First-principles data

r2SCAN+rVV10 gives ordered Mg$_{0.75}$Cd$_{0.25}$Te [P$\bar{4}$m2] a C$_v$(50 K) of 20.6 J/(mol K), a C$_v$(100 K) of 34.2 J/(mol K), a C$_v$(200 K) of 44.4 J/(mol K), a C$_v$(298 K) of 47.2 J/(mol K), a C$_v$(600 K) of 49.2 J/(mol K) and a C$_v$(1000 K) of 49.6 J/(mol K).
a learned potential, quasi-harmonic to first order, at constant pressure, without any electrons' part, on a structure that the potential relaxed and DFT didn't predicts that LiEr$_4$Ge$_4$ [Pnma] has a constant-pressure heat capacity at room temperature from a machine-learning potential of 216.0 J/(mol K).
PBEsol+DMFT gives Nb$_2$VFe [P4/mmm] a γ of 10.440 mJ/(mol K²).
r2SCAN predicts that AgCuCdSiSe$_4$ [I$\bar{4}$] has a lattice vibrational entropy at 50 K of 57.6 J/(mol K), a lattice vibrational entropy at 100 K of 132.0 J/(mol K), a lattice vibrational entropy at 200 K of 240.8 J/(mol K), a lattice vibrational entropy at 298 K of 313.6 J/(mol K), a lattice vibrational entropy at 600 K of 448.0 J/(mol K) and a lattice vibrational entropy at 1000 K of 548.8 J/(mol K).
PBEsol+DMFT gives Ru$_2$Ni$_3$AlSi$_4$ [Cmmm] a γ of 6.90 mJ/(mol K²).
PBEsol+DMFT gives PtNiS$_4$ [P2/m] a γ of 5.538 mJ/(mol K²).
r2SCAN gives Ta6MoPt [I4/mmm] an E_above_hull of 46 meV/atom, an atomisation energy per atom of 7.65 eV/atom, a N(E$_F$) of 0.56 per eV per atom, a bare Sommerfeld coefficient of 10.56 mJ/(mol K²), a density of 16.56 g/cm^3 and a SOC-corrected formation energy of -0.274 eV/atom.
PBEsol+DMFT gives ScCo2ZnGe2 [P-3m1] a γ of 10.614 mJ/(mol K²).
PET-OMAD-S (machine-learned potential) gives YNi2Si2 [I4/mmm] a softest optical mode frequency at q = 0 (negative if unstable) of 128.2 cm-1, a mean linear expansion coefficient α at room temperature of 11.01 ppm/K, a heat-capacity-weighted average of the mode Grüneisen parameters at room temperature of 1.795, an isobaric heat capacity at room temperature of 113.15 J/(mol K) and a third-law entropy at 298.15 K of 134.30 J/(mol K).
r2SCAN gives YRh2In5 [Immm] an E_above_hull of 114 meV/atom, an atomisation energy per atom of 3.83 eV/atom, a N(E$_F$) of 0.37 per eV per atom, a bare Sommerfeld coefficient of 7.04 mJ/(mol K²) and a density of 8.34 g/cm^3.
r2SCAN gives Hf$_2$PtAu$_6$ [C2/m] an E_above_hull of 100 meV/atom, an atomisation energy per atom of 4.80 eV/atom, a N(E$_F$) of 0.36 per eV per atom, a bare Sommerfeld coefficient of 7.65 mJ/(mol K²), a density of 17.91 g/cm^3 and a SOC-corrected formation energy of -0.485 eV/atom.
PBEsol+DMFT predicts that V6N [P-31m] has a γ of 31.766 mJ/(mol K²).
r2SCAN predicts that SrCuIn [P2$_1$/m] has an E_above_hull of 63 meV/atom, an atomisation energy per atom of 3.01 eV/atom, a N(E$_F$) of 0.54 per eV per atom, a bare Sommerfeld coefficient of 3.81 mJ/(mol K²) and a density of 5.50 g/cm^3.
r2SCAN predicts that Sr$_6$CuGa [Amm2] has an E_above_hull of 80 meV/atom, an atomisation energy per atom of 2.26 eV/atom, a N(E$_F$) of 0.68 per eV per atom, a bare Sommerfeld coefficient of 12.80 mJ/(mol K²) and a density of 2.94 g/cm^3.
PBEsol+DMFT gives β-Ti$_3$Au a γ of 10.608 mJ/(mol K²).
r2SCAN predicts that Sr$_2$Pt$_4$AgZn$_3$ [P$\bar{4}$m2] has an E_above_hull of 74 meV/atom, an atomisation energy per atom of 4.02 eV/atom, a N(E$_F$) of 0.20 per eV per atom, a bare Sommerfeld coefficient of 4.7 mJ/(mol K²), a density of 10.58 g/cm^3 and a SOC-corrected formation energy of -0.624 eV/atom.
r2SCAN predicts that TiCo$_4$Ga [F$\bar{4}$3m] has an E_above_hull of 178 meV/atom, an atomisation energy per atom of 4.57 eV/atom, a N(E$_F$) of 1.36 per eV per atom, a bare Sommerfeld coefficient of 19.26 mJ/(mol K²) and a density of 7.93 g/cm^3.
r2SCAN predicts that ordered LaIn$_{1.5}$Al$_{0.5}$ [Fmmm] has an E_above_hull of 27 meV/atom, an atomisation energy per atom of 3.72 eV/atom, a N(E$_F$) of 0.49 per eV per atom, a bare Sommerfeld coefficient of 3.45 mJ/(mol K²) and a density of 6.55 g/cm^3.
r2SCAN predicts that HfSiP [P4/nmm] has an E_above_hull of 139 meV/atom, an atomisation energy per atom of 5.62 eV/atom, a N(E$_F$) of 0.29 per eV per atom, a bare Sommerfeld coefficient of 2.04 mJ/(mol K²), a density of 7.88 g/cm^3 and a SOC-corrected formation energy of -0.817 eV/atom.
PBEsol+DMFT gives omega-phase titanium (Ti) a γ of 2.300 mJ/(mol K²). Experiment gives Ti (hex, P63/mmc) a Sommerfeld coefficient of 3.5 mJ/(mol K²).
r2SCAN predicts that Zr$_2$NbB$_6$ [P6/mmm] has an E_above_hull of 2 meV/atom, an atomisation energy per atom of 7.07 eV/atom, a N(E$_F$) of 0.20 per eV per atom, a bare Sommerfeld coefficient of 4.32 mJ/(mol K²) and a density of 6.34 g/cm^3.
r2SCAN predicts that Ti$_6$ZnSe$_2$ [P$\bar{6}$2m] has an E_above_hull of 43 meV/atom, an atomisation energy per atom of 4.49 eV/atom, a N(E$_F$) of 0.39 per eV per atom, a bare Sommerfeld coefficient of 8.37 mJ/(mol K²) and a density of 5.88 g/cm^3.
r2SCAN gives Au$_3$Zn$_7$ [C2/m] an E_above_hull of 42 meV/atom, an atomisation energy per atom of 2.21 eV/atom, a N(E$_F$) of 0.23 per eV per atom, a bare Sommerfeld coefficient of 5.5 mJ/(mol K²), a density of 11.59 g/cm^3 and a SOC-corrected formation energy of -0.159 eV/atom.
r2SCAN predicts that BaZn2In9 [P6/mmm] has an E_above_hull of 115 meV/atom, an atomisation energy per atom of 2.32 eV/atom, a N(E$_F$) of 0.44 per eV per atom, a bare Sommerfeld coefficient of 12.4 mJ/(mol K²) and a density of 6.71 g/cm^3.
r2SCAN predicts that Cr2N [P2/c] has an E_above_hull of 127 meV/atom, an atomisation energy per atom of 4.37 eV/atom, a N(E$_F$) of 0.10 per eV per atom, a bare Sommerfeld coefficient of 0.69 mJ/(mol K²) and a density of 6.10 g/cm^3. As measured, Cr2N (hexagonal, P-31m) has a cohesive energy of 4.78 eV per atom (atomization enthalpy at 298 K, thermochemical cycle) and a density of 6.51 g/cm³ (theoretical).
r2SCAN gives Y$_4$N$_2$SeS$_2$ [C2/m] a C$_v$(50 K) of 43.2 J/(mol K), a C$_v$(100 K) of 109.8 J/(mol K), a C$_v$(200 K) of 171.9 J/(mol K), a C$_v$(298 K) of 195.3 J/(mol K), a C$_v$(600 K) of 216.0 J/(mol K) and a C$_v$(1000 K) of 221.4 J/(mol K).
r2SCAN+rVV10 predicts that Na$_3$Tl$_3$CaI$_8$ [R$\bar{3}$m] has a C$_v$(50 K) of 252 J/(mol K), a C$_v$(100 K) of 330 J/(mol K), a C$_v$(200 K) of 362 J/(mol K), a C$_v$(298 K) of 369 J/(mol K), a C$_v$(600 K) of 372 J/(mol K) and a C$_v$(1000 K) of 374 J/(mol K).
r2SCAN gives CaUP$_2$ [R$\bar{3}$m] an E_above_hull of 0.0 meV/atom, an atomisation energy per atom of 4.94 eV/atom, a N(E$_F$) of 0.56 per eV per atom, a bare Sommerfeld coefficient of 5.28 mJ/(mol K²), a density of 5.86 g/cm^3 and a SOC-corrected formation energy of -1.375 eV/atom.
r2SCAN gives Y$_2$CuGa [Fm$\bar{3}$m] an E_above_hull of 44 meV/atom, an atomisation energy per atom of 4.20 eV/atom, a N(E$_F$) of 0.57 per eV per atom, a bare Sommerfeld coefficient of 5.36 mJ/(mol K²) and a density of 5.88 g/cm^3.
r2SCAN, harmonic, at constant volume gives LiPdBi [I4mm] a harmonic heat capacity C$_V$ at 298 K (r2SCAN) of 70.5 J/(mol K).
r2SCAN+U gives MnGeTeO$_6$ [P312] a C$_v$(50 K) of 18.9 J/(mol K), a C$_v$(100 K) of 57.6 J/(mol K), a C$_v$(200 K) of 121.5 J/(mol K), a C$_v$(298 K) of 161.1 J/(mol K), a C$_v$(600 K) of 204.3 J/(mol K) and a C$_v$(1000 K) of 216.9 J/(mol K).
r2SCAN gives Hf$_2$Pt$_3$Zn$_2$ [C2/m] an E_above_hull of 80 meV/atom, an atomisation energy per atom of 5.55 eV/atom, a N(E$_F$) of 0.31 per eV per atom, a bare Sommerfeld coefficient of 5.18 mJ/(mol K²), a density of 14.89 g/cm^3 and a SOC-corrected formation energy of -0.859 eV/atom.